First-principles data

Within r2SCAN, Ca2PtGe in P21/m (remark: metallic, and in good metals electrons carry most of the heat) is found to have a Pugh's ratio B/G of 2.63, a longitudinal acoustic velocity of 3.70 km/s, a transverse acoustic velocity of 1.86 km/s, a mean sound speed of 2.08 km/s, a Debye temp. of 213 K and a κ_L,min of 0.49 W/(m K).
The (10-10) surface of SnInPd4Ca2 in P-3m1 (d_slab = 7.9 Å) was studied in r2SCAN, where its ⟨d_NN⟩ equals 2.728 Å, its height difference between the highest and lowest nuclei in the film equals 6.268 Å and its minimum interatomic distance equals 2.625 Å.